Calculated properties

| Compound | Symmetry | Case | Method | Result | experiment |
|---|---|---|---|---|---|
| α-quartz SiO2 | P3121 | -2.4% biaxial strain in the (0001) plane | r2SCAN | calculated bandgap 6.61 eV | unstrained SiO2 (quartz, P3121): band gap 9.0 eV (approximate) |
| indium monosulfide (InS) | P63/mmc, #194 | two-dimensional (2D) nanosheet, 4-layer-thick film | PBE+D3(BJ) | energy of cleavage 0.30 J m⁻² | - |
| SrS | Fm-3m | on the lattice of CaS | revPBE | average electron effective mass 0.38 m_0 | - |
| tin molybdenum selenide SnMoSe4 | I-4, #82 | - | PET-OMAD-S (machine-learned potential) | lowest zone-centre optic mode frequency (negative when imaginary) 15.06 cm^-1 | - |
| La-Cd-Sn compound La2Cd3Sn | P3m1, #156 | - | PBEsol | electrical resistivity due to phonon scattering at 300 K along the least resistive direction 41.67 μΩ cm; ρ_max/ρ_min over crystal directions 2.82; phonon-limited electrical resistivity at 77 K from the Ziman formula 10.98 μΩ cm; phonon-limited temperature coefficient of resistivity α (300 K) 0.34 % per K; τ_Drude(300 K) 39.4 fs; Drude plasma frequency ω_p from PBEsol 1.53 eV | - |
| rock-salt titanium carbide | Fm-3m, #225 | +2.4% equibiaxial strain in (001), other strain components zero | rev-vdW-DF2 | ab-plane ρ × λ 24.61 10⁻¹⁶ Ω m²; ρλ product along [001] 25.43 10⁻¹⁶ Ω m²; strain energy E_s 21.41 meV/atom; average in-plane normal stress (+ tensile, − compressive) 13.50 GPa | - |
| VSnS2Se2 | P3m1 | - | PBE | magnetic moment 0.18 μ_B/atom | - |
| PdSeS | P212121, #19 | - | r2SCAN | D_calc 5.57 g/cm3; cohesive energy 3.52 eV atom⁻¹ | - |
| dysprosium aluminum silicide DyAl2Si2 | P-3m1, #164 | - | r2SCAN | D_calc 4.56 g/cm3; E_compound − E_competing phases -9 meV/atom; electronic density of states at the Fermi level N(E_F) 0.31 per eV per atom | - |
| titanium palladium silicide TiPdSi | P4/nmm, #129 | - | MACE-MPA-0 (machine-learned potential) | lowest zone-centre optic mode frequency (negative when imaginary) 113.5 cm^-1 | - |
| barium yttrium bismuth oxide Ba2YBiO6 | R-3, #148 | - | HSE06 | calculated bandgap 3.80 eV | - |
| potassium lead manganese selenide K2PbMnSe4 | I-42m, #121 | - | r2SCAN | D_calc 4.75 g/cm3; E_compound − E_competing phases 79 meV/atom; cohesive energy 3.16 eV atom⁻¹ | - |